First-principles data

Within r2SCAN+rVV10, BaThTe4 (space group C2/m) is found to have a cell volume (Z = 4) of 847.9 Å³.
Within DFT (PBEsol), InAl6Sb3As4 (space group C2/m) is found to have a cell volume of 582.4 Å³ and a number of formula units Z of 2.
Within DFT (r2SCAN), K3IF2 (space group P-3m1) is found to have a cell volume of 153.8 Å³ and a number of atoms in the cell of 6.
Within SevenNet-l3i5 (machine-learned potential), Ti7NiSi8 (space group Cm) is found to have a cell volume of 470.1 Å³ and a number of formula units Z of 2.
TiPdNiIn (space group F-43m) was studied in OFR2, where its cell volume (Z = 4) equals 241.0 Å³ and its volume per atom equals 15.06 Å³.
ZrNbAlC (space group P-3m1) was studied in DFT (r2SCAN), where its cell volume (8 atoms) equals 127.5 Å³ and its volume per atom equals 15.93 Å³.
CdBiS2I (space group C2/m) was studied in hybrid DFT (HSE06), where its cell volume equals 550.2 Å³, its number of atoms in the cell equals 20 and its volume per atom equals 27.51 Å³.
Zr2Ti3Ge4 (space group P21/c) was studied in SevenNet-0 (machine-learned potential), where its cell volume equals 312.7 Å³ and its number of atoms in the cell equals 18.
Within DFT (r2SCAN), Ti2Ni3 (space group C2/m) is found to have a cell volume (Z = 2) of 125.3 Å³.
Within hybrid DFT (HSE06), PdNiSn (space group P4/nmm) is found to have a cell volume of 94.64 Å³ and a number of formula units Z of 2.
Within DFT (PBEsol), TiCo2As2 (space group P-3m1) is found to have a cell volume of 71.33 Å³ and a number of atoms in the cell of 5.
Pb2CdS2Se (space group C2/m) was studied in PET-MAD-S 1.6 (machine-learned potential), where its cell volume equals 611.6 Å³ and its number of formula units Z equals 4.
Within DFT (PBEsol), InAu2Bi (space group Cm) is found to have a cell volume of 190.5 Å³ and a number of atoms in the cell of 8.
Within DFT (PBEsol), Ca2Ru4B2Sn3Si (space group I4mm) is found to have a cell volume of 414.9 Å³ and a number of atoms in the cell of 24.
yttrium indium oxide (space group R3c) was studied in DFT (PBEsol), where its cell volume (hexagonal axes, Z = 6) equals 404.8 Å³.
Within DFT (r2SCAN), CrVOI2 (space group P42/mmc) is found to have a cell volume of 248.0 Å³ and a number of atoms in the cell of 10.
Within DFT (r2SCAN), LaScCu2As4 (space group P4mm) is found to have a cell volume (8 atoms) of 150.9 Å³ and a volume per atom of 18.86 Å³.
FePb (space group P6/mmm) was studied in MACE-MPA-0 (machine-learned potential), where its cell volume (6 atoms) equals 121.8 Å³ and its volume per atom equals 20.30 Å³.
YGe3 (space group Cmcm) was studied in r2SCAN+SOC, where its cell volume equals 330.8 Å³, its number of formula units Z equals 4 and its volume per atom equals 20.67 Å³.
PdAu2Bi (space group F-43m) was studied in DFT (r2SCAN), where its cell volume (Z = 4) equals 309.6 Å³.
NaSnP (space group P63mc) was studied in DFT (r2SCAN), where its cell volume (6 atoms) equals 153.1 Å³ and its volume per atom equals 25.52 Å³.
V2FeNi9 (space group Immm) was studied in DFT (PBEsol), where its cell volume equals 256.7 Å³ and its number of atoms in the cell equals 24.
Within SevenNet-l3i5 (machine-learned potential), Tl3ClBr2 (space group Immm) is found to have a cell volume of 447.5 Å³ and a number of formula units Z of 2.
Within mBEEF, RbSiH2 (space group C2) is found to have a cell volume (16 atoms) of 405.8 Å³.
Within DFT (PBEsol), SrYAuSTe2 (space group Cmcm) is found to have a cell volume (24 atoms) of 632.5 Å³.
BaNiInO4 (space group P-1) was studied in r2SCAN+U, where its cell volume (Z = 8) equals 758.8 Å³ and its volume per atom equals 13.55 Å³.
Within DFT (r2SCAN), BaSr3Sn2S8 (space group C2) is found to have a cell volume (28 atoms) of 802.1 Å³.
Within DFT (r2SCAN), Ba2Ir3O9 (space group P-62c) is found to have a cell volume of 871.9 Å³ and a number of formula units Z of 4.
Within DFT (r2SCAN), Sc3Ru2In (space group P4/mmm) is found to have a cell volume (Z = 1) of 109.7 Å³ and a volume per atom of 18.29 Å³.
Sr3Zn3BiAs2H3 (space group R3) was studied in DFT (PBEsol), where its cell volume (hexagonal axes, 36 atoms) equals 690.4 Å³.
Within SevenNet-0 (machine-learned potential), Y3Sc2GaN6 (space group Cm) is found to have a cell volume (24 atoms) of 313.2 Å³ and a volume per atom of 13.05 Å³.
Within DFT (r2SCAN), TaNbW4 (space group P-3m1) is found to have a cell volume of 98.76 Å³ and a number of formula units Z of 1.